Calculated properties

CdSnF6 (R-3) by PET-OMat-S (machine-learned potential) => conventional cell volume (hexagonal axes) 401.5 Å³, number of formula units Z 3
Nb5Mo (Cmmm) by TM => conventional cell volume (12 atoms) 208.5 Å³
LaW2Al4 (I4/mmm) by r2SCAN meta-GGA => conventional cell volume (14 atoms) 251.2 Å³
KLiCdS2 (P2/c) by DFT-LDA => conventional cell volume (10 atoms) 237.5 Å³